Simulation summary

| crystal | symmetry | theory | result |
|---|---|---|---|
| NbRuO4 | Cmmm | PET-OMat-S (machine-learned potential) | conventional cell volume (Z = 2) 138.5 Å³ |
| C3Eu2Fe17 | No. 166 | PBE+U | conventional cell volume (hexagonal axes) 823.0 Å³; number of atoms in the cell 66; volume per atom 12.47 Å³ |
| Ag2Al2Se3Te | No. 5 | PET-OMAD-S+D3(BJ) (machine-learned potential) | conventional cell volume 393.4 Å³; number of formula units Z 2 |
| ordered GeSe0.5Te0.5 | No. 11 | LDA | conventional cell volume (8 atoms) 191.2 Å³; volume per atom 23.90 Å³ |
| O29W10 | No. 10 | HSEsol | conventional cell volume (78 atoms) 1050 Å³ |
| In4Ga3ScN8 | Pm | MACE-MPA-0 (machine-learned potential) | conventional cell volume 227.6 Å³; number of formula units Z 1 |
| xenotime-type LuO4P | - | rVV10 | conventional cell volume 284.2 Å³; number of formula units Z 4; volume per atom 11.84 Å³ |
| Ag3CsS5Y2 | No. 63 | r²SCAN | conventional cell volume 1047 Å³; number of formula units Z 4 |
| CoSn2 | No. 140 | PBE | conventional cell volume 223.1 Å³; number of formula units Z 4; volume per atom 18.59 Å³ |
| Ga3N2Sb | No. 36 | r²SCAN | conventional cell volume (24 atoms) 375.1 Å³ |
| BeCdO2 | No. 122 | PBEsol | conventional cell volume 165.2 Å³; number of formula units Z 4 |
| NaAg3HfSe4 | P-43m | r²SCAN | conventional cell volume 251.4 Å³; number of atoms in the cell 9 |